Simulation summary

## TaCo4Ni15 [#123]
DFT (r2SCAN) results
remark: the magnetic order is undecided
magnetic moment: 0.00 μB per formula unit